| Compound | Space group | System | Functional | Remark | Result |
|---|---|---|---|---|---|
| Ru3Tc | No. 194 | (10-10) face | r2SCAN | - | work function 4.7 eV |
| Co2IrPd | No. 166 | - | r2SCAN | - | sizes of spin moments (with spin-orbit coupling, Co) 2.15 μB; sizes of spin moments (with spin-orbit coupling, Ir) 0.54 μB; sizes of spin moments (with spin-orbit coupling, Pd) 0.31 μB; net spin moment (with spin-orbit coupling) 4.88 μB per formula unit |
| Cu3B6O12·H2O | No. 43 | - | r2SCAN | - | hole mass (along c) 4.7 m_e; hole mass (along a) 12 m_e; hole mass (along b) 16 m_e |
| A15 V3Ir | Pm-3n | - | r2SCAN | - | density 10.65 g/cm³; energy above competing phases -148 meV/atom; cohesive energy 5.83 eV/atom; states at Fermi level 0.44 per eV per atom |
| scandium tantalate | No. 14 | T = 300 K | r2SCAN | - | lattice thermal conductivity 9.1 W/(m K); isotopically pure lattice thermal conductivity 9.2 W/(m K); lattice thermal conductivity in 100 nm grains 6.7 W/(m K); lattice thermal diffusivity 3.5 mm²/s; isochoric heat capacity 2.64 MJ/(m³ K); heat capacity weighted anharmonic linewidth percent of frequency 2.3 |
| BiZnInS4 | Imma | holes | HSE06 with spin–orbit coupling | - | Seebeck coefficient at 900 K (doping 1e+18 per cm³) 744 μV/K; Seebeck coefficient at 900 K (doping 1e+19 per cm³) 563 μV/K; Seebeck coefficient at 900 K (doping 1e+20 per cm³) 365 μV/K; Seebeck coefficient at 900 K (doping 1e+21 per cm³) 170 μV/K |
| CrO5SiZn | No. 2 | - | r2SCAN+U | - | elastic constant (C24) 15.0 GPa; elastic constant (C25) 4.1 GPa; elastic constant (C26) -19.4 GPa; elastic constant (C34) -5.7 GPa; elastic constant (C35) -25.0 GPa; elastic constant (C36) -8.4 GPa |
| F as an interstitial at the interface of Al0.25Ga0.75N on GaN(0001) | - | 2.85×10¹⁴ per cm² | r2SCAN | - | energy relative to the main interface site (as an interstitial, in the interior of GaN) 0.15 eV; energy relative to the main interface site (as an interstitial, in the interface) 0.00 eV; energy relative to the main interface site (as an interstitial, in the interior of Al0.25Ga0.75N) 0.06 eV |
| Hf3OSc | No. 221 | (111) face | r2SCAN | - | surface energy 1.6 J/m2 |
| cadmium cyanamide | No. 166 | - | PBEsol+D3 | - | theoretical widest gap near the Fermi level 2.314 eV; theoretical gap between filled and empty levels 2.314 eV |
| CaO8SeZr2 | No. 65 | - | HSE06 | - | formation energy -2.4 eV/atom |
| IrTe3Y4 | No. 65 | - | r2SCAN+rVV10 | - | bulk modulus 64 GPa |
| Nb3PtTa6 | No. 11 | - | r2SCAN | - | volume 18 Å³/atom |
| Ge2MgSc | No. 123 | - | r2SCAN | - | plasma frequency 6.91 eV; rms Fermi velocity 8.49 ×10⁵ m/s; resistivity times mean free path 9.56 ×10⁻¹⁶ Ω m²; lowest plasma frequency 5.64 eV; highest plasma frequency 7.47 eV; resistivity times mean free path along best axis 8.48 ×10⁻¹⁶ Ω m² |
| thiospinel CuS4Zr2 | - | - | r2SCAN | - | plasma frequency 3.24 eV; rms Fermi velocity 4.57 ×10⁵ m/s; resistivity times mean free path 21.9 ×10⁻¹⁶ Ω m² |
| Al3VO4Cl4 | Fmm2 | - | HSE06+D3(BJ) | doubtful | hole mass (harmonic mean over directions) 3.014 m_e |
| parakeldyshite (Na2O7Si2Zr) | No. 2 | - | r2SCAN | - | hole mass (at 14° from [11−1]) 2.3 m_e; hole mass (at 18° from a) 3.4 m_e; hole mass (at 20° from b) 13 m_e |
| Ba4Hf3S10 | I4/mmm | electrons | HSE06 with spin–orbit coupling | - | highest power factor over relaxation time (300 K) 6.1 ×10¹⁰ W/(m K² s); highest power factor over relaxation time (600 K) 13 ×10¹⁰ W/(m K² s); highest power factor over relaxation time (900 K) 21 ×10¹⁰ W/(m K² s) |
| CuGePt2 | No. 69 | - | r2SCAN | - | theoretical band gap with spin-orbit coupling 0.00 eV |
| B4NiO7 | No. 40 | (100) face | r2SCAN+U | - | surface energy 0.5 J/m2 |
| Cl4HgTl2 | No. 55 | - | HSE06 | - | theoretical band gap 3.4 eV |
| Mo2O11Ta2 | No. 166 | conduction-band electrons | HSE06 with spin–orbit coupling | - | highest power factor over relaxation time (with a coefficient of at least 100 microvolt per K, 600 K) 12 ×10¹⁰ W/(m K² s) |
| Cu4NiSr | No. 65 | - | r2SCAN | - | density 7.28 g/cm³; cohesive energy 3.73 eV/atom; states at Fermi level 0.328 per eV per atom |
| Nb3P2 | No. 127 | - | r2SCAN | - | density of states within about 0.2 eV of the Fermi level 0.621 states/eV per atom |
| monoclinic Ta2O5(100)/orthorhombic InGaN2(010) [wurtzite (10-10)] heterojunction | - | - | r2SCAN+rVV10 with HSE06 band edges | - | valence offset (film less substrate) -1.92 eV; conduction offset (film less substrate) 1.17 eV |
| δ-AuSn | No. 194 | Au interstitial migration, path: the easiest | r2SCAN on a learned potential's paths | - | migration barrier 0.40 eV |
| AgBHg2Se4 | No. 82 | - | HSE06 | - | theoretical least direct gap 0.65 eV; theoretical band gap with spin-orbit coupling 0.55 eV; density 7.20 g/cm³; energy above competing phases 44 meV/atom |
| CsCu3Se2 | No. 164 | - | vdW-DF3-opt2 | - | volume 28 Å³/atom |
| SrHfO3 | Pnma | La on Sr's site, in the growth that favours it most | r2SCAN with HSE06 band edges | further charges may be stable | formation energy with Fermi level at valence band top (charge +1) -4.70 eV |
| ZrNbGa | P63/mmc | - | r2SCAN | - | theoretical band gap 0.0 eV |
| cubic CuIr2S4 | - | (111) face | r2SCAN+rVV10 | - | surface energy 1.3 J/m2 |
| Ti2Ni2Sn | P4/mbm | - | r2SCAN | - | states at the Fermi level per eV per atom of its element (Ti 3d) 0.80; states at the Fermi level per eV per atom of its element (Ni 3d) 0.34; states at the Fermi level per eV per atom of its element (Sn 5s) 0.016; states at the Fermi level per eV per atom of its element (Sn 5p) 0.15 |